First-principles data

r²SCAN predicts that orthorhombic MoMn4SiC (space group Cmc2_1) has a nearest neighbours (Mn–C) of 2.01 Å, a nearest neighbours (Mo–C) of 2.15 Å, a nearest neighbours (Mn–Si) of 2.37 Å and a nearest neighbours (Mn–Mn) of 2.39 Å.
r2SCAN+rVV10 predicts that a tetragonal BaNb$_{7}$O$_{9}$(001)/hexagonal InN(11$\bar{2}$0) stack (remark: this method failed a lab check: work of separation) has a work of separation of 1.92 J/m².
r²SCAN predicts that Mg3Pt2In (space group Cmmm) has a states at the Fermi level per eV per atom of its element (Pt 5d) of 0.20, a states at the Fermi level per eV per atom of its element (In 5s) of 0.079 and a states at the Fermi level per eV per atom of its element (In 5p) of 0.54.
r²SCAN predicts that Ir$_{2}$S$_{4}$Zn (space group Fd$\bar{3}$m) has an electron density of states mass of 1.5 m_e, an effective density of conduction states at 300 K of 4.5e+19 per cm³, a distance to the next conduction band of 0.00 eV, a hole mass of 1.4 m_e, a hole density of states mass of 6.3 m_e and an effective density of valence states at 300 K of 4e+20 per cm³.
HSE06 predicts that IO$_{6}$RhSr (space group P312) has a volume of 14 Å³ per atom.
PBEsol predicts that Cl$_{4}$OOsTl (space group C2/m) ((100)-plane biaxial strain: +3%, cell clamped out of plane) has a density of states within about 0.2 eV of the Fermi level of 0.577 states/eV per atom.
r2SCAN+U gives the (011) surface of CoSO4 (space group Pnma) (ending in O over half a plane of Co and O) a moment within spheres of topmost atoms (Co) of 2.51 μB.
PBEsol predicts that AlHMn$_{4}$Ti$_{3}$ (space group Pmmm) has a density of 6.22 g/cm³, an energy above competing phases of 98 meV/atom and a states at Fermi level of 0.78 per eV per atom.
LDA predicts that the $\mathrm{P_{Se}}$ defect (4-fold site) in beta-copper(II) selenide (site fraction 1/18) has a density of states within about 0.4 eV of the Fermi level of 0.425 states/eV per atom.
r²SCAN gives beta-antimony tetroxide (space group C2/c) a rms displacement along one axis at 0 K (Sb) of 0.031 Å and a rms displacement along one axis at 0 K (O) of 0.055 Å.
LDA predicts that the $\mathrm{Pb_{Al}}$ defect (site 1 of 2) in Al$_{2}$As$_{6}$BGa$_{3}$ (space group P1) (site fraction 1/4) (remark: doubtful: it includes the strain energy of another functional's geometry) has a substitution energy of 2.0 eV.
r2SCAN+rVV10 predicts that C$_{6}$H$_{4}$FeN$_{3}$O$_{4}$S (space group P$\bar{1}$) has an elastic constant (C24) of 3.3 GPa, an elastic constant (C25) of 0.4 GPa, an elastic constant (C26) of 1.1 GPa, an elastic constant (C34) of -1.2 GPa, an elastic constant (C35) of 0.0 GPa and an elastic constant (C36) of -0.1 GPa.
r²SCAN gives Sc3PdAl3Si2 (space group P-62m) a field gradient Vzz (Sc) of -0.47 ×10²¹ V/m², a field gradient's asymmetry (Sc) of 0.95, a quadrupole coupling size (Sc) of 2.52 MHz, a highest NQR line (Sc) of 0.487 MHz, a field gradient Vzz (Al) of -1.39 ×10²¹ V/m² and a field gradient's asymmetry (Al) of 0.41.
r2SCAN+U gives FeMn$_{2}$O$_{6}$Ta (space group R3) an electron density of states mass of 19 m_e, an effective density of conduction states at 300 K of 2.1e+21 per cm³, a distance to the next conduction band of its spin of 0.00 eV, a hole mass of 11 m_e, a hole density of states mass of 18 m_e and an effective density of valence states at 300 K of 1.9e+21 per cm³.
r2SCAN+rVV10 predicts that a CLaO$_{7}$Re(100) slab (space group P2$_{1}$) has a surface ionization energy of 8.4 eV.
r2SCAN+rVV10 predicts that CrKMgTe$_{3}$ (space group P2$_{1}$/m) has an energy above hull of 46 meV/atom, a cohesive energy of 3.17 eV/atom, a density of 4.51 g/cm³ and a formation energy with spin-orbit coupling of -0.830 eV/atom.
r²SCAN gives Ga$_{3}$IrLa$_{3}$Si$_{2}$ (space group P$\bar{6}$2m) a bulk modulus of 81 GPa.
r2SCAN+rVV10 predicts that C$_{15}$H$_{16}$N$_{2}$O$_{3}$S (space group P$\bar{1}$) has a distance to the next valence band of 0.13 eV.
RS-DDH predicts that a neutral O vacancy (3-fold site) in ScAgCr2O8 (space group I-4m2) (36-atom cell) (remark: doubtful) has a calculated widest gap near the Fermi level of 1.149 eV.
MACE-MPA-0 (machine-learned potential) predicts that CuIn$_{4}$O$_{8}$Sc (space group F$\bar{4}$3m) has a volume of 13 Å³ per atom.
r²SCAN gives Y3Ru4Al12 (space group P63/mmc) a mean Bader basin volume (Y) of 15.7 Å³, a mean Bader basin volume (Ru) of 35.8 Å³ and a mean Bader basin volume (Al) of 10.6 Å³.
r²SCAN gives B$_{4}$Ni$_{5}$Sr$_{2}$ (space group C2/m) an elastic constant (C11) of 250 GPa, an elastic constant (C12) of 81.5 GPa, an elastic constant (C13) of 79.1 GPa, an elastic constant (C22) of 213 GPa, an elastic constant (C23) of 72.1 GPa and an elastic constant (C33) of 214 GPa.
r²SCAN predicts that Ag$_{5}$Co$_{2}$La$_{4}$ (space group P2/m) has a net moment of 0.1 μB per atom.
r2SCAN with HSE06 band edges gives Al on Ti's site in Ti3O3N2 (space group Cm) (site 2a at 0 0 0, in equilibrium with the phases into which the crystal would decompose) (remark: further charges may be stable) a formation energy with Fermi level at valence band top (charge 0) of 2.42 eV and a formation energy with Fermi level at valence band top (charge -1) of 2.81 eV.
r²SCAN gives NiRh5Ir6 (space group Immm) a magnetisation of 0.12 T and a spin polarisation at Fermi level of 8 %.
HSE06 predicts that GaS$_{2}$Y$_{3}$ (space group C2/m) has a volume of 23 Å³ per atom.
r²SCAN gives Nb5W4Al (space group P4/mmm) an absorption of a small sphere in water (400 to 700 nm) of 12 μm²/μm³ and an absorption of a small sphere in water (700 to 1350 nm) of 3.5 μm²/μm³.
r²SCAN gives triclinic copper tungstate (space group P$\bar{1}$) (600 K) a lattice thermal conductivity (a) of 3.0 W/(m K), a lattice thermal conductivity (b) of 4.5 W/(m K) and a lattice thermal conductivity (c) of 2.6 W/(m K).
r²SCAN predicts that LaPd$_{2}$Si$_{2}$ (space group I4/mmm) (remark: without LO-TO splitting) has a top optical phonon of 357 cm⁻¹.
r²SCAN predicts that AlLiN$_{8}$Si$_{3}$W$_{2}$ (space group P6$_{3}$/mmc) has an energy of formation of -1.2 eV per atom.
r²SCAN predicts that a neodymium monotelluride(100) slab (space group Fm$\bar{3}$m) has a surface energy of 0.4 J/m².
r2SCAN+rVV10 gives Cl$_{2}$Cs$_{2}$K$_{2}$O (space group I4/mmm) a volume of 32 Å³ per atom.